DFT results

Ge<sub>2</sub>IrPdSr [P4/nmm] / r²SCAN (remark: metallic, and in good metals electrons carry most of the heat) / Pugh's ratio B/G: 4.13 / speed of longitudinal sound waves: 4.12 km/s / shear sound velocity: 1.76 km/s / mean sound speed: 1.99 km/s / Debye characteristic temperature: 221 K / lower limit of lattice thermal conductivity: 0.59 W/m·K